Simulation summary

Formula & Space group & Method & Result \\
\hline
La5PtCu2 & I4/mcm & DFT-r2SCAN & volume 28 Å³/atom \\
NaHF2 (sodium bifluoride) & Pnnm, No. 58 & DFT-r2SCAN & electron mass (along a) 0.59 m_e; electron mass (along b) 0.60 m_e; electron mass (along c) 0.61 m_e \\